Formula  Space group  Theory  Result
ZrNbRe₂  P4/mmm  DFT-LDA  unit cell volume 65.60 Å³; number of atoms in the cell 4
GaB<sub>3</sub>N<sub>2</sub>P<sub>2</sub>  Amm2  DFT (PBEsol)  conventional cell volume 165.3 Å³; number of formula units Z 2
KNb2Se4  P-3m1  r2SCAN meta-GGA  conventional cell volume (Z = 1) 161.8 Å³
NaLi3Sr4As4  P63mc  r2SCAN+rVV10  cell volume V 578.2 Å³; number of formula units Z 2; volume per atom 24.09 Å³
Mg<sub>2</sub>CaSn<sub>2</sub>S<sub>5</sub>  I4/mmm  vdW-DF-cx  conventional cell volume 438.7 Å³; number of formula units Z 2
Cu2FBr  Pmmn  DFT (PBE)  unit cell volume (8 atoms) 125.3 Å³; volume per atom 15.67 Å³
YScGa<sub>2</sub>N<sub>4</sub>  R-3m  DFT (PBEsol)  unit cell volume (hexagonal axes, 48 atoms) 531.8 Å³
Fe<sub>3</sub>MnB<sub>2</sub>  Fmm2  r2SCAN+rVV10  conventional cell volume 222.2 Å³; number of atoms in the cell 24; volume per atom 9.260 Å³
Ca3Ag2Ga  P4/mmm  r2SCAN meta-GGA  volume of the unit cell (6 atoms) 148.6 Å³
NaF  P6<sub>3</sub>/mmc  r2SCAN meta-GGA  unit cell volume 48.72 Å³; number of atoms in the cell 4; volume per atom 12.18 Å³
Rb<sub>2</sub>YTe<sub>2</sub>F  Cmmm  DFT (PBEsol)  unit cell volume 389.6 Å³; number of atoms in the cell 12
ScInLa<sub>2</sub>Se<sub>6</sub>  Pm  r2SCAN meta-GGA  unit cell volume (Z = 1) 281.9 Å³
W<sub>3</sub>HfSi<sub>5</sub>  Cm  r2SCAN meta-GGA  volume of the unit cell 266.8 Å³; number of atoms in the cell 18; volume per atom 14.82 Å³
YAuZn  Pnma  r2SCAN meta-GGA  unit-cell volume 243.8 Å³; number of atoms in the cell 12
CaGa2P2  P63/mmc  HSE06 hybrid DFT  unit cell volume (Z = 2) 210.8 Å³
SrSi7N10  Pc  r2SCAN meta-GGA  conventional cell volume (36 atoms) 424.4 Å³
Co<sub>2</sub>Al<sub>3</sub>  P-3m1  DFT (PBEsol)  unit cell volume (Z = 1) 66.55 Å³
InAlN<sub>2</sub>  P3m1  PBE+D3(BJ)  cell volume V 52.00 Å³; number of formula units Z 1
Ge<sub>3</sub>Si  R3m  Tersoff (force field)  cell volume (hexagonal axes) 263.2 Å³; number of formula units Z 3
CsAuCl3  Pm-3m  r2SCAN+rVV10  volume of the unit cell (5 atoms) 133.1 Å³; volume per atom 26.62 Å³
Cd<sub>2</sub>Zn<sub>3</sub>Se<sub>4</sub>Te  Imm2  PET-MAD-S 1.6+D3(BJ) (machine-learned potential)  conventional cell volume 514.2 Å³; number of formula units Z 2
Pd<sub>2</sub>Te  Pnma  r2SCAN+rVV10  conventional cell volume (12 atoms) 224.8 Å³
MoPtNi2  I-4m2  r2SCAN+rVV10  unit cell volume 101.7 Å³; number of atoms in the cell 8
InAlAs<sub>2</sub>  Amm2  RPBE  conventional cell volume (8 atoms) 179.5 Å³
CSi<sub>3</sub>  P3m1  MACE-MPA-0 (machine-learned potential)  cell volume 58.31 Å³; number of formula units Z 1
ZnIn<sub>2</sub>SeS<sub>3</sub>  P1  r2SCAN meta-GGA  unit cell volume (7 atoms) 175.2 Å³
Be<sub>5</sub>Pt  F-43m  r2SCAN meta-GGA  cell volume 212.1 Å³; number of atoms in the cell 24
Ba<sub>3</sub>ZnO<sub>4</sub>  R-3c  DFT (PBEsol)  volume of the unit cell (hexagonal axes) 867.5 Å³; number of atoms in the cell 48
Na2TiO3  C2/c  r2SCAN+D3(BJ)  cell volume V (Z = 4) 312.5 Å³
Ba2CaS3  P-3m1  HSE06 hybrid DFT  cell volume V (Z = 1) 176.6 Å³
AgGaO<sub>2</sub>  P3m1  DFT-LDA  cell volume V (4 atoms) 50.75 Å³
MgZn<sub>2</sub>O<sub>3</sub>  I-4m2  PBE+D4  conventional cell volume 146.1 Å³; number of atoms in the cell 12